First-principles data

## orthorhombic barium germanide Ba2Ge [Pnma, #62], (100) surface, top layer Ba, then Ba and 2 Ge
r2SCAN results
remark: The ionisation energy lies outside the usual range, so it may be wrong
tensile surface stress τ averaged over in-plane directions: 1.1 N/m

## Ti3NbFe [C2/m]
r2SCAN results
atomic volume: 15.7 Å³ per atom

## Li8Cr3Si6F6 [I4/mmm], (001) surface
r2SCAN results
E_surf: 0.27 J m-2

## trigonal lanthanum gadolinium oxide La2GdO3 [P-3m1, #164]
r2SCAN results
G: 71 GPa
elastic modulus (E): 182 GPa

## rhombohedral calcium lanthanum manganese oxide CaLa2MnO6 [R-3, #148]
PBEsol+DMFT results
maximum PM-phase persistent d-shell moment: 2.951 Bohr magnetons
largest unscreened (instantaneous) d-shell local moment: 3.151 Bohr magnetons

## orthorhombic intermetallic K2AgBi [Cmcm, #63], electron carriers
r²SCAN+SOC results
remark: The undoped crystal's own electrons and holes change the coefficient by 10 μV/K or more up to 10¹⁸ per cm³ at 900 K, and the second set's often at heavier doping and lower temperature too. Those values hang on the gap, and on giving electrons and holes the same relaxation time. r2SCAN usually makes a gap too narrow. HSE06 gives these bands a gap of 1.12 eV
thermoelectric power at 600 K and a carrier density of 1e+18 cm⁻³: -445 μV K⁻¹
thermoelectric power at 600 K and a carrier density of 1e+19 cm⁻³: -261 μV K⁻¹
thermoelectric power at 600 K and a carrier density of 1e+20 cm⁻³: -135 μV K⁻¹
thermoelectric power at 600 K and a carrier density of 1e+21 cm⁻³: -89 μV K⁻¹

## KSmS2(10-14) deposited on SrBi2O4(100)
r²SCAN+rVV10 with HSE06 band edges results
remark: 4f levels left out
valence band offset (KSmS2 relative to SrBi2O4): 0.57 eV
conduction band offset (KSmS2 relative to SrBi2O4): 0.13 eV

## monoclinic scandium aluminum oxide ScAlO3 [P2_1/m, #11]
r2SCAN results
energy above the convex hull: 31 meV per atom
E_coh: 6.78 eV atom⁻¹
theoretical density: 3.36 g/cm3
lab value: ScAlO3 (perovskite, Pnma): density = 4.28 g/cm³

## tetragonal calcium palladium zinc antimonide Ca2Pd4ZnSb3 [P-4m2, #115]
r2SCAN results
Pd 4d orbital occupancy per atom: 9.4
band center ε_4d − EF of occupied Pd states: -3.43 eV
Zn 3d orbital occupancy per atom: 10
band center ε_3d − EF of occupied Zn states: -7.54 eV
Sb 5s orbital occupancy per atom: 1.6
band center ε_5s − EF of occupied Sb states: -10.01 eV

## monoclinic titanium vanadium aluminum nitride Ti2V4Al3N3 [C2/c, #15]
r2SCAN results
Ti 3d orbital occupancy per atom: 2.8
band center ε_3d − EF of occupied Ti states: -2.75 eV
V 3d orbital occupancy per atom: 3.8
band center ε_3d − EF of occupied V states: -2.45 eV
Al 3p orbital occupancy per atom: 2.3
band center ε_3p − EF of occupied Al states: -3.47 eV

## GaGeSb [P-3m1]
r²SCAN+rVV10 results
square root of the per-axis mean-square displacement (MSD) of Ga at 298 K: 0.118 Å
square root of the per-axis mean-square displacement (MSD) of Ge at 298 K: 0.105 Å
square root of the per-axis mean-square displacement (MSD) of Sb at 298 K: 0.110 Å

## chalcopyrite ZnSiSb2
HSE06+D3 results
atomic volume: 26.3 Å³ per atom

## orthorhombic intermetallic Mn4Fe3Al [Pmmm, #47], (001) surface, slab: large
BEEF-vdW, on RPBE's structures results
BEEF-vdW hydrogen adsorption energy E_ads: -0.42 eV
BEEF-vdW sulfur adsorption energy E_ads: -2.93 eV
BEEF-vdW adsorption energy of H relative to that of S: 2.51 eV

## orthorhombic lanthanum telluride LaTe2 [Pma2, #28]
r²SCAN+rVV10 results
formation energy: -1.64 eV atom⁻¹

## monoclinic Zr8C2O [C2/m, #12]
r2SCAN results
unscreened Drude plasma frequency ħω_p: 2.42 eV
lowest of the three principal unscreened plasma energies: 2.00 eV
lowest plasmon energy: 16.97 eV
solar absorptance of an opaque sample: 46 %
T_vis of a 10 nm film: 26 %
hyperbolic bandwidth: 0.00 eV

## monoclinic C3H8NNaO6S [P2_1/c, #14]
r²SCAN+rVV10 results
electric field gradient Vzz at Na: -0.33 ×10²¹ V/m²
asymmetry parameter of the electric field gradient at Na: 0.67
Na quadrupolar coupling magnitude: 0.833 MHz
highest NQR transition frequency for Na: 0.446 MHz
electric field gradient Vzz at N: 2.93 ×10²¹ V/m²
asymmetry parameter of the electric field gradient at N: 0.47